- Zn3Cd (Pmm2): DFT-PBE volume of the conventional unit cell 69.29 Å³, number of formula units Z 1
- GaCuPt2 (P4/mmm): DFT-r2SCAN volume of the conventional unit cell 55.84 Å³, number of formula units Z 1
- CrWHf (Imma): DFT-r2SCAN volume of the conventional unit cell (Z = 4) 198.8 Å³
- BiSn2Au4Sb (Fmmm): DFT-PBEsol volume of the conventional unit cell 741.8 Å³, number of atoms in the cell 32
- MoW (Cmme): DFT-r2SCAN volume of the conventional unit cell (8 atoms) 126.2 Å³
- NbFeI6 (P1): r2SCAN+U+rVV10 volume of the conventional unit cell 291.8 Å³, number of formula units Z 1
- Janus SnSSe: rev-vdW-DF2 volume of the conventional unit cell (Z = 1) 75.11 Å³, volume per atom 25.04 Å³
- MgTe3 (P-42_1m): vdW-DF2 volume of the conventional unit cell (8 atoms) 317.7 Å³, volume per atom 39.72 Å³
- LaScAl2O6 (R32): WC volume of the conventional unit cell (hexagonal axes) 307.8 Å³, number of formula units Z 3, volume per atom 10.26 Å³
- AuSrAs (P6_3/mmc): HSEsol volume of the conventional unit cell 144.1 Å³, number of atoms in the cell 6
- AuNCO (P2_1/m): rev-vdW-DF2 volume of the conventional unit cell 125.5 Å³, number of formula units Z 2
- Cu5Mg (P-62m): TM volume of the conventional unit cell (6 atoms) 73.28 Å³
- PdCo (P3m1): MACE-MPA-0 (machine-learned potential) volume of the conventional unit cell 53.36 Å³, number of atoms in the cell 4, volume per atom 13.34 Å³
- Al12Rh3Ir (Imm2): DFT-r2SCAN volume of the conventional unit cell (32 atoms) 485.9 Å³
- InBiSe2 (P4/mmm): r2SCAN+rVV10 volume of the conventional unit cell (4 atoms) 107.5 Å³
- Ag3Sb (Pmmn): MS0 volume of the conventional unit cell 150.5 Å³, number of formula units Z 2, volume per atom 18.81 Å³